At the DFT (r2SCAN) level, the (101) CaNi2P2 surface (space group I4/mmm) (P termination above Ni) shows a shift of the outer P atoms toward the vacuum, relative to the slab midplane of -0.01 Å. According to r2SCAN+rVV10, the (10-11) surface of RbYTe2 (space group P63/mmc) (ending in half a plane of Y over Rb) has a shift of the outer Y atoms toward the vacuum, relative to the slab midplane of -0.66 Å. At the DFT (r2SCAN) level, the (100) CaGa4O7 surface (space group C2/c) (half a layer of CaO termination above 2 O) shows a shift of the outer Ca atoms toward the vacuum, relative to the slab midplane of -0.86 Å and a shift of the outer O atoms toward the vacuum, relative to the slab midplane of -0.41 Å. According to DFT (r2SCAN), the (10-14) LiRhF6 surface (space group R-3) (F termination above F) has a shift of the outer F atoms toward the vacuum, relative to the slab midplane of 0.05 Å. According to DFT (r2SCAN), the (10-12) BiTiSbO6 surface (space group P-31c) (2 O termination above 2 O and TiSb) has a shift of the outer O atoms toward the vacuum, relative to the slab midplane of -0.07 Å. According to r2SCAN+rVV10, the (001) Er(OH)2Cl surface (space group P2_1/m) (Cl termination above H) has a shift of the outer Cl atoms toward the vacuum, relative to the slab midplane of -0.06 Å. According to DFT (r2SCAN), the (0001) surface of Sc4RhPt2Zn (space group R-3m) (ending in half a plane of Zn over Sc) has a shift of the outer Zn atoms toward the vacuum, relative to the slab midplane of -0.15 Å. At the r2SCAN+rVV10 level, the (20-1) surface of Pt2SnSe6 (space group C2/m) (ending in Se over 2 Se) shows a shift of the outer Se atoms toward the vacuum, relative to the slab midplane of 0.01 Å. According to DFT (r2SCAN), the (001) SrGaH5 surface (space group Pnma) (H (out of GaH3) termination above GaH2 (out of GaH3) and 2 H) has a shift of the outer H atoms toward the vacuum, relative to the slab midplane of 0.06 Å. At the DFT (r2SCAN) level, the (01-11) LiYbCu2P2 surface (space group P-3m1) (half a layer of Li termination above Cu) shows a shift of the outer Li atoms toward the vacuum, relative to the slab midplane of 0.02 Å. According to DFT (r2SCAN), the (101) surface of Zr5TiZn4 (space group P4/mmm) (ending in ZrZn over ZrZn and ZrTi) has a shift of the outer Zr atoms toward the vacuum, relative to the slab midplane of -0.11 Å and a shift of the outer Zn atoms toward the vacuum, relative to the slab midplane of -0.01 Å. According to DFT (r2SCAN), the (001) Li2O2 surface (space group C2/m) (Li termination above O) has a shift of the outer Li atoms toward the vacuum, relative to the slab midplane of -0.06 Å. According to DFT (r2SCAN), the (11-20) surface of Nb3AsTe3 (space group P63/m) (ending in Te over NbTe2, Nb and Nb) has a shift of the outer Te atoms toward the vacuum, relative to the slab midplane of -0.30 Å. At the DFT (r2SCAN) level, the (01-12) LaGaN surface (space group R-3m) (La termination above Ga) shows a shift of the outer La atoms toward the vacuum, relative to the slab midplane of -0.14 Å. At the r2SCAN+rVV10 level, the (011) ZrSnF6 surface (space group P2/c) (F termination above F and ZrF) shows a shift of the outer F atoms toward the vacuum, relative to the slab midplane of -0.03 Å. At the DFT (r2SCAN) level, the (001) Ni3Sn2 surface (space group Pnma) (Sn termination above 3 Ni) shows a shift of the outer Sn atoms toward the vacuum, relative to the slab midplane of 0.04 Å. According to DFT (r2SCAN), the (100) Cr4GeS8 surface (space group F-43m) (2 S termination above 2 S and 2 Cr) has a shift of the outer S atoms toward the vacuum, relative to the slab midplane of 0.00 Å. According to DFT (r2SCAN), the (101) surface of DyNi2Ge2 (space group I4/mmm) (ending in half a plane of Dy over Ni) has a shift of the outer Dy atoms toward the vacuum, relative to the slab midplane of -0.38 Å. According to DFT (r2SCAN), the (0001) surface of CaIr2P2 (space group P3221) (ending in half a plane of CaIr over P) has a shift of the outer Ca atoms toward the vacuum, relative to the slab midplane of -0.13 Å and a shift of the outer Ir atoms toward the vacuum, relative to the slab midplane of -0.27 Å. At the r2SCAN+rVV10 level, the (0001) surface of BaPb2(CO3)2F2 (space group R-3m) (ending in Pb over CO3) shows a shift of the outer Pb atoms toward the vacuum, relative to the slab midplane of 0.00 Å. According to r2SCAN+rVV10, the (331) cubic BaCl2 surface (space group Fm-3m) (Cl termination above Ba) has a shift of the outer Cl atoms toward the vacuum, relative to the slab midplane of 0.03 Å. At the DFT (r2SCAN) level, the (111) YbCd surface (space group Pm-3m) (half a layer of Cd termination above Yb) shows a shift of the outer Cd atoms toward the vacuum, relative to the slab midplane of -0.31 Å. At the DFT (r2SCAN) level, the (110) BaAl4S7 surface (space group Pmn2_1) (Al termination above S) shows a shift of the outer Al atoms toward the vacuum, relative to the slab midplane of -0.45 Å. According to r2SCAN+U, the (110) RbMnO2 surface (space group P-1) (Rb termination above Rb) has a shift of the outer Rb atoms toward the vacuum, relative to the slab midplane of -0.02 Å.